Calculated properties

Within MACE-MPA-0 (machine-learned potential), Ba6In4O10TeSe [I4/mmm] is found to have a volume of 20.1 Å³ per atom. Within r2SCAN+rVV10, AgLaS₃Sr [Pnma, No. 62] is found to have an electron density of states mass of 1.1 m_e, an effective density of conduction states at 300 K of 2.8e+19 per cm³, a distance to the next conduction band of 0.13 eV, a hole mass of 1.4 m_e, a hole density of states mass of 1.5 m_e and an effective density of valence states at 300 K of 4.8e+19 per cm³. Within r²SCAN, Ca3LaAl8 [R3m] is found to have a mean Bader charge (Ca) of 1.27 e, a mean Bader charge (La) of 1.09 e and a mean Bader charge (Al) of -0.61 e. Ge₂IrY₂ [C2/m, No. 12] was studied in r²SCAN (remark: metallic, and in good metals electrons carry most of the heat), where its bulk over shear modulus equals 1.81, its longitudinal sound speed equals 4.71 km/s, its transverse sound speed equals 2.66 km/s, its mean sound speed equals 2.96 km/s, its Debye temperature equals 321 K and its minimum lattice thermal conductivity equals 0.74 W/(m K).